Simulation summary

crystal; space group; case; theory; remark; result
CuVSi; Pnma; -; r2SCAN; -; "largest local moment 1.56 μ_B; magnetisation μ_0M 0.54 T"
InF3; R-3c; holes; r²SCAN+SOC; The holes are so heavy that they may hop rather than move in bands, which the calculation assumes; "Seebeck coefficient S at T = 600 K and doping concentration 1e+18 cm⁻³ 899 μV K⁻¹; Seebeck coefficient S at T = 600 K and doping concentration 1e+19 cm⁻³ 700 μV K⁻¹; Seebeck coefficient S at T = 600 K and doping concentration 1e+20 cm⁻³ 502 μV K⁻¹; Seebeck coefficient S at T = 600 K and doping concentration 1e+21 cm⁻³ 306 μV K⁻¹"